First-principles data

According to GGA-PBEsol, tetragonal InAl2N3 (I-4m2) (-1.5% (001) biaxial strain) has a strain normal to the (001) plane of 1.810 %.
According to GGA-PBEsol, tetragonal AlBAs2 (P-4m2) (-1% (001) biaxial strain) has a strain normal to the (001) plane of 0.654 %.
At the GGA-PBEsol level, ZB gallium arsenide (+4.5% (001) biaxial strain) (remark: doubtful) shows a strain normal to the (001) plane of -4.240 %.
At the GGA-PBEsol level, CuAu-ordered GaAlN2 (P-4m2) (+0.5% (001) biaxial strain) (remark: doubtful) shows a strain normal to the (001) plane of -0.567 %.